Simulation summary

BaFeRuO₆ [P312] was studied in LAK, where its cell volume equals 131.5 Å³, its number of atoms in the cell equals 9 and its volume per atom equals 14.61 Å³.
AlB2-type yttrium diboride was studied in TM, where its cell volume equals 35.67 Å³ and its number of formula units Z equals 1.